Calculated properties

crystal	system	functional	remark	DOS within ~0.2 eV of EF [states/eV per atom]
D019 Ti₃Sn	[0001] axis strained uniaxially by +0.75%	LDA	doubtful: the average over energy may be far from the value at the Fermi level itself, and can even change the other way	1.141